effective-mass theory with HSE06 parameters and dopant level run on Ga-doped Si (3×10¹³ cm⁻³) under +0.3% strain finished: binding energy = 46.5 meV